{"compound": "WGe2 on a 4H-SiC(0001) substrate", "method": "r²SCAN", "interface energy per unit area [J/m²]": 2.08}
{"compound": "TiCo2 on an AlN(10-10) substrate", "method": "r²SCAN", "interface energy per unit area [J/m²]": 1.97}